Calculated properties

1. MgBe2S3 in Cc: PET-OMAD-S (machine-learned potential) unit-cell volume (Z = 4) 398.4 Å³
2. Bi2SeSCl2 in Pmc2_1, #26: vdW-DF-C09 (remark: doubtful: it relaxed to a cell whose proportions differ from the given one's by over 8%) volume of the unit cell (Z = 2) 313.9 Å³
3. SrNbNO2 in P4/mmm, #123: MACE-MPA-0 (machine-learned potential) conventional cell volume 68.65 Å³, number of formula units Z 1, volume per atom 13.73 Å³
4. BaRu2Sn2 in I4/mmm, #139: SevenNet-l3i5 (machine-learned potential) cell volume (10 atoms) 242.3 Å³
5. InTaN2 in P4/nmm, #129: r2SCAN unit cell volume 122.2 Å³, number of atoms in the cell 8
6. In5P3S3 in Pmm2, #25: r2SCAN+rVV10 unit cell volume (Z = 1) 288.5 Å³
7. NaLiNb2O6 in R32, #155: PBEsol cell volume (hexagonal axes) 336.8 Å³, number of atoms in the cell 30
8. NbNi7 in Fm-3m, #225: MACE-MPA-0 (machine-learned potential) unit-cell volume 376.6 Å³, number of formula units Z 4, volume per atom 11.77 Å³